Simulation summary

Task: estimate the r²SCAN+rVV10 shifted to the HSE06 gap result for K2NaCaBr5 [Cmc21, orthorhombic].
Answer: onset of direct absorption at 1 per μm 5.51 eV, calculated onset above band gap 0.07 eV, onset of direct absorption at 10 per μm 6.31 eV, direct absorption at 589 nm 0.00 per μm and efficiency of an ideal solar cell 0.5 μm thick by direct absorption 0.0 %

Q: What does r²SCAN shifted to the HSE06 gap give for AgCuGaF6 [C2/c, monoclinic]?
A: The onset of direct absorption at 1 per μm is 3.41 eV, the calculated onset above band gap is 0.06 eV, the onset of direct absorption at 10 per μm is 3.42 eV, the direct absorption at 589 nm is 0.00 per μm and the efficiency of an ideal solar cell 0.5 μm thick by direct absorption is 1.5 %.

Q: What does r²SCAN shifted to the HSE06 gap give for breyite (CaSiO3) [P-1]?
A: The onset of direct absorption at 1 per μm is 7.19 eV, the calculated onset above band gap is 0.59 eV, the onset of direct absorption at 10 per μm is 8.13 eV, the direct absorption at 589 nm is 0.00 per μm and the efficiency of an ideal solar cell 0.5 μm thick by direct absorption is 0.0 %.

Q: What does r²SCAN+U shifted to the HSE06 gap give for Cs2BaU2O7 [I4/mmm, tetragonal]?
A: The onset of direct absorption at 1 per μm is 5.08 eV, the calculated onset above band gap is 1.34 eV, the onset of direct absorption at 10 per μm is 5.35 eV, the direct absorption at 589 nm is 0.00 per μm and the efficiency of an ideal solar cell 0.5 μm thick by direct absorption is 0.1 %.

Task: estimate the r²SCAN+rVV10 shifted to the HSE06 gap result for Ba3AlS4Cl [Pnma].
Answer: onset of direct absorption at 1 per μm 4.65 eV, calculated onset above band gap 0.42 eV, onset of direct absorption at 10 per μm 4.94 eV, direct absorption at 589 nm 0.00 per μm and efficiency of an ideal solar cell 0.5 μm thick by direct absorption 0.0 %

Task: estimate the r²SCAN shifted to the HSE06 gap result for Na3FeS3 [P21/c, monoclinic].
Answer: onset of direct absorption at 1 per μm 2.86 eV, calculated onset above band gap 0.04 eV, onset of direct absorption at 10 per μm 3.00 eV, direct absorption at 589 nm 0.00 per μm and efficiency of an ideal solar cell 0.5 μm thick by direct absorption 6.2 %

Q: What does r²SCAN shifted to the HSE06 gap give for LiTlCuF6 [P-31c, trigonal]?
A: The onset of direct absorption at 1 per μm is 3.26 eV, the calculated onset above band gap is 0.02 eV, the onset of direct absorption at 10 per μm is 4.53 eV, the direct absorption at 589 nm is 0.00 per μm and the efficiency of an ideal solar cell 0.5 μm thick by direct absorption is 2.1 %.

Task: estimate the r²SCAN+rVV10 shifted to the HSE06 gap result for RbNp2Br7 [Cmmm].
Answer: onset of direct absorption at 1 per μm 3.48 eV, calculated onset above band gap 0.07 eV, onset of direct absorption at 10 per μm 4.51 eV, direct absorption at 589 nm 0.00 per μm and efficiency of an ideal solar cell 0.5 μm thick by direct absorption 1.3 %

Q: What does r²SCAN+rVV10 shifted to the HSE06 gap give for RbBiBr4 [C2/c, monoclinic]?
A: The onset of direct absorption at 1 per μm is 4.10 eV, the calculated onset above band gap is 0.03 eV, the onset of direct absorption at 10 per μm is 4.22 eV, the direct absorption at 589 nm is 0.00 per μm and the efficiency of an ideal solar cell 0.5 μm thick by direct absorption is 0.0 %.

Task: estimate the r²SCAN+rVV10 shifted to the HSE06 gap result for C16H16ClNO2 [P-1, triclinic].
Answer: onset of direct absorption at 1 per μm 3.67 eV, calculated onset above band gap 0.03 eV, onset of direct absorption at 10 per μm 3.90 eV, direct absorption at 589 nm 0.00 per μm and efficiency of an ideal solar cell 0.5 μm thick by direct absorption 0.7 %

Q: What does r²SCAN shifted to the HSE06 gap give for Ba2LaNbO6 [P21/c]?
A: The onset of direct absorption at 1 per μm is 4.87 eV, the calculated onset above band gap is 0.29 eV, the onset of direct absorption at 10 per μm is 5.41 eV, the direct absorption at 589 nm is 0.00 per μm and the efficiency of an ideal solar cell 0.5 μm thick by direct absorption is 0.0 %.

Task: estimate the r²SCAN shifted to the HSE06 gap result for FrNa2NbO4 [I-42m].
Answer: onset of direct absorption at 1 per μm 5.62 eV, calculated onset above band gap 0.61 eV, onset of direct absorption at 10 per μm 6.56 eV, direct absorption at 589 nm 0.00 per μm and efficiency of an ideal solar cell 0.5 μm thick by direct absorption 0.0 %

Q: What does r²SCAN+rVV10 shifted to the HSE06 gap give for Cu(NH3)2CO3 [P21/c, monoclinic]?
A: The onset of direct absorption at 1 per μm is 3.89 eV, the calculated onset above band gap is 0.00 eV, the onset of direct absorption at 10 per μm is 4.98 eV, the direct absorption at 589 nm is 0.00 per μm and the efficiency of an ideal solar cell 0.5 μm thick by direct absorption is 0.1 %.

Q: What does r²SCAN+U shifted to the HSE06 gap give for Ra2YUO6 [I4/m, tetragonal]?
A: The onset of direct absorption at 1 per μm is 5.51 eV, the calculated onset above band gap is 1.46 eV, the onset of direct absorption at 10 per μm is 5.65 eV, the direct absorption at 589 nm is 0.00 per μm and the efficiency of an ideal solar cell 0.5 μm thick by direct absorption is 0.0 %.

Task: estimate the r²SCAN+U shifted to the HSE06 gap result for Ca2NiTeO6 [P21/c, monoclinic].
Answer: onset of direct absorption at 1 per μm 4.67 eV, calculated onset above band gap 0.46 eV, onset of direct absorption at 10 per μm 5.09 eV, direct absorption at 589 nm 0.00 per μm and efficiency of an ideal solar cell 0.5 μm thick by direct absorption 0.0 %

Q: What does r²SCAN shifted to the HSE06 gap give for CoSc2IO8 [Cmmm]?
A: The onset of direct absorption at 1 per μm is 3.55 eV, the calculated onset above band gap is 0.32 eV, the onset of direct absorption at 10 per μm is 4.08 eV, the direct absorption at 589 nm is 0.00 per μm and the efficiency of an ideal solar cell 0.5 μm thick by direct absorption is 1.0 %.

Task: estimate the r²SCAN+rVV10 shifted to the HSE06 gap result for FrCuThS3 [Cmcm, orthorhombic].
Answer: onset of direct absorption at 1 per μm 3.31 eV, calculated onset above band gap 0.38 eV, onset of direct absorption at 10 per μm 3.80 eV, direct absorption at 589 nm 0.00 per μm and efficiency of an ideal solar cell 0.5 μm thick by direct absorption 2.1 %

Task: estimate the r²SCAN shifted to the HSE06 gap result for CsPu2F7 [Cmmm].
Answer: onset of direct absorption at 1 per μm 4.07 eV, calculated onset above band gap 0.19 eV, onset of direct absorption at 10 per μm 6.86 eV, direct absorption at 589 nm 0.00 per μm and efficiency of an ideal solar cell 0.5 μm thick by direct absorption 0.0 %

Q: What does r²SCAN+rVV10 shifted to the HSE06 gap give for CsRb2YBr6 [P21/c, monoclinic]?
A: The onset of direct absorption at 1 per μm is 5.81 eV, the calculated onset above band gap is 0.14 eV, the onset of direct absorption at 10 per μm is 5.96 eV, the direct absorption at 589 nm is 0.00 per μm and the efficiency of an ideal solar cell 0.5 μm thick by direct absorption is 0.0 %.

Task: estimate the r²SCAN+rVV10 shifted to the HSE06 gap result for RbGaPaBr6 [P-31c, trigonal].
Answer: onset of direct absorption at 1 per μm 4.72 eV, calculated onset above band gap 1.33 eV, onset of direct absorption at 10 per μm 4.86 eV, direct absorption at 589 nm 0.00 per μm and efficiency of an ideal solar cell 0.5 μm thick by direct absorption 0.1 %

Q: What does r²SCAN+rVV10 shifted to the HSE06 gap give for C11H18O3 [P21, monoclinic]?
A: The onset of direct absorption at 1 per μm is 6.02 eV, the calculated onset above band gap is 0.30 eV, the onset of direct absorption at 10 per μm is 6.69 eV, the direct absorption at 589 nm is 0.00 per μm and the efficiency of an ideal solar cell 0.5 μm thick by direct absorption is 0.0 %.

Q: What does r²SCAN+rVV10 shifted to the HSE06 gap give for BaLaCl5 [C2/c]?
A: The onset of direct absorption at 1 per μm is 5.75 eV, the calculated onset above band gap is 0.25 eV, the onset of direct absorption at 10 per μm is 6.01 eV, the direct absorption at 589 nm is 0.00 per μm and the efficiency of an ideal solar cell 0.5 μm thick by direct absorption is 0.0 %.

Q: What does r²SCAN+U shifted to the HSE06 gap give for YBi3Cr4O12 [Pm, monoclinic]?
A: The onset of direct absorption at 1 per μm is 4.04 eV, the calculated onset above band gap is 0.30 eV, the onset of direct absorption at 10 per μm is 4.21 eV, the direct absorption at 589 nm is 0.00 per μm and the efficiency of an ideal solar cell 0.5 μm thick by direct absorption is 0.0 %.

Q: What does r²SCAN shifted to the HSE06 gap give for CaGeO3 perovskite [Pnma, orthorhombic]?
A: The onset of direct absorption at 1 per μm is 4.35 eV, the calculated onset above band gap is 0.46 eV, the onset of direct absorption at 10 per μm is 4.72 eV, the direct absorption at 589 nm is 0.00 per μm and the efficiency of an ideal solar cell 0.5 μm thick by direct absorption is 0.0 %.